Crystal; Symmetry; Theory; Formation energy relative to the convex hull [meV atom⁻¹]; D_calc [g/cm^3]
NpTi2O6; C2/m; r2SCAN+U; 0.0; 6.35